## HfS8V2W (Pmm2), keeping the V2TiWS8 lattice
PBEsol+DMFT results
linear specific heat coefficient γ: 33.36 mJ/(mol K²)

## Ni5PdCu6 (Immm)
r2SCAN results
E_hull: 95 meV atom⁻¹
cohesive energy: 4.17 eV atom⁻¹
density of states at the Fermi level: 0.76 per eV per atom
γ_bare: 21.6 mJ/(mol K²)
crystal density: 9.54 g/cm³

## B2Ba2CaS6 (C2/m)
r2SCAN results
phonon contribution to the entropy (T = 50 K): 45 J/(mol K)
phonon contribution to the entropy (T = 100 K): 123 J/(mol K)
phonon contribution to the entropy (T = 200 K): 246 J/(mol K)
phonon contribution to the entropy (T = 298 K): 333 J/(mol K)
phonon contribution to the entropy (T = 600 K): 506 J/(mol K)
phonon contribution to the entropy (T = 1000 K): 641 J/(mol K)

## Co2IrSi (F-43m)
r2SCAN results
E_hull: 76 meV atom⁻¹
cohesive energy: 5.60 eV atom⁻¹
density of states at the Fermi level: 0.56 per eV per atom
γ_bare: 5.28 mJ/(mol K²)
crystal density: 11.8 g/cm³
DFT+SOC formation energy: -0.281 eV atom⁻¹

## As4Ca2HfSc (P2/m)
r2SCAN results
E_hull: 40 meV atom⁻¹
cohesive energy: 4.61 eV atom⁻¹
density of states at the Fermi level: 0.28 per eV per atom
γ_bare: 5.20 mJ/(mol K²)
crystal density: 5.44 g/cm³
DFT+SOC formation energy: -1.361 eV atom⁻¹

## Ca2O6RhZr (P21/c)
r2SCAN results
phonon contribution to the entropy (T = 50 K): 8 J/(mol K)
phonon contribution to the entropy (T = 100 K): 41 J/(mol K)
phonon contribution to the entropy (T = 200 K): 124 J/(mol K)
phonon contribution to the entropy (T = 298 K): 196 J/(mol K)
phonon contribution to the entropy (T = 600 K): 350 J/(mol K)
phonon contribution to the entropy (T = 1000 K): 472 J/(mol K)

## As4Ba4Si (P-43n)
r²SCAN+rVV10 results
isochoric molar heat capacity at 50 K: 108.0 J/(mol K)
isochoric molar heat capacity at 100 K: 171.0 J/(mol K)
isochoric molar heat capacity at 200 K: 205.2 J/(mol K)
isochoric molar heat capacity at 298 K: 215.1 J/(mol K)
isochoric molar heat capacity at 600 K: 222.3 J/(mol K)
isochoric molar heat capacity at 1000 K: 223.2 J/(mol K)

## In2PtRh3Y2 (P3m1)
r2SCAN results
E_hull: 100 meV atom⁻¹
cohesive energy: 5.16 eV atom⁻¹
density of states at the Fermi level: 0.52 per eV per atom
γ_bare: 9.76 mJ/(mol K²)
crystal density: 9.68 g/cm³
DFT+SOC formation energy: -0.774 eV atom⁻¹

## RuSc3Zn2 (P4/mmm)
r2SCAN results
E_hull: 0.0 meV atom⁻¹
cohesive energy: 4.07 eV atom⁻¹
density of states at the Fermi level: 0.60 per eV per atom
γ_bare: 8.52 mJ/(mol K²)
crystal density: 5.70 g/cm³

## Ge3Y5 (P63/mcm)
r2SCAN results
Cp(300 K): 197.6 J/(mol K)
specific heat (300 K): 0.298 J/g·K
molar electronic heat capacity Ce: 3.2 J/(mol K)

## CrSiY (P4/nmm)
PBEsol+DMFT results
remark: not the ground state
linear specific heat coefficient γ: 15.846 mJ/(mol K²)

## InO7Si2Y (C2)
r2SCAN results
αV/3 (300 K): 1.881 10⁻⁶/K
Grüneisen γ(300 K): 0.373
heat capacity at constant pressure (300 K): 186.8 J/(mol K)
entropy (298.15 K): 181.5 J/(mol K)